First-principles data

Crystal  Symmetry  System  Theory  Remark  Result
Zr2As5  Cmcm  -  r2SCAN+rVV10  -  λ_dip (reflectance) 720 nm; R_min at the reflectivity dip 50 %
MoRh6Ga  P4/mmm  -  r2SCAN  metallic, and in good metals electrons carry most of the heat  electronic thermal conductivity κe at room temperature estimated using the Wiedemann-Franz law 49 W/(m·K); Pugh's ratio B/G 1.94; speed of longitudinal sound waves 6.19 km s⁻¹; shear wave velocity 3.42 km s⁻¹; mean sound speed 3.81 km s⁻¹; characteristic Debye temperature Θ 472 K; minimum lattice thermal conductivity 1.3 W/(m·K)
Sc8CP3S4  R-3m  -  r2SCAN  -  unscreened plasma frequency 4.23 eV; RMS Fermi velocity 6.19 ×10⁵ m/s; figure of merit ρ0λ 17.6 ×10⁻¹⁶ Ω m²; lowest plasma frequency ωp 3.90 eV; ħω_p (max) 4.39 eV; ρλ product along the best axis 16.6 ×10⁻¹⁶ Ω m²
LaRhAl5  P4/mmm  Ga substituting for Al (3-fold site), 1 of 20 replaced  PBEsol+DMFT  -  largest long-lived d-shell local moment in the paramagnetic state 0.039 μB; largest equal-time local magnetic moment of any d shell 1.119 μB